Computed values

formula & symmetry & functional & result \\
\hline
manganese platinum silicide MnPtSi & No. 187 & r²SCAN & DOS at the Fermi level (SOC included) 0.32 per eV per atom; E_coh with spin-orbit coupling 4.92 eV/atom \\
Na2Bi(AsO4)(CO3) & P21/m & r2SCAN shifted to the HSE06 gap with spin–orbit coupling & refractive index extrapolated to infinite wavelength 1.76; ε∞ 3.08; n(589 nm) 1.80; optical anisotropy Δn in the long-wavelength limit 0.051; refractive-index anisotropy at 589 nm 0.051; Abbe coefficient 24 \\